Calculated properties

| Formula | Space group | Theory | States at the Fermi level [per eV per atom] |
|---|---|---|---|
| costibite (cobalt antimony sulfide) | - | r²SCAN | 0.044 |
| Ti4V2In3C3 | C2/c | r²SCAN | 0.46 |
| Ni$_{2}$RuAl$_{3}$ | P4/mmm | r²SCAN | 0.32 |
| Sc$_{3}$Ru$_{3}$GeSi$_{2}$ | P$\bar{6}$2m | r²SCAN | 0.30 |
| KLiAg$_{2}$Cl$_{6}$ | P1 | r2SCAN+rVV10 | 0.096 |
| Mg3HfIn4 | I4/mmm | r²SCAN | 0.40 |
| B6 Cu1 Sc2 | Pbam | r²SCAN | 0.29 |
| SrMg$_{8}$Al$_{4}$ | I4/mmm | r²SCAN | 0.40 |
| Mn$_{2}$VGa | P4/mmm | r²SCAN | 0.30 |
| Mg$_{2}$Zr$_{2}$CuAgAu$_{2}$ | P$\bar{4}$m2 | r²SCAN | 0.41 |
| Ca$_{2}$RhAg | P4/mmm | r²SCAN | 0.32 |
| Nb$_{6}$PdPt | Pm$\bar{3}$ | r²SCAN | 1.06 |
| Zn$_{12}$Al$_{17}$ | I$\bar{4}$3m | r²SCAN | 0.30 |
| LiAg | I41/amd | r²SCAN | 0.32 |
| Pd$_{8}$InSb$_{2}$ | Cm | r²SCAN | 0.38 |
| Ta2Nb3W3 | Immm | r²SCAN | 0.79 |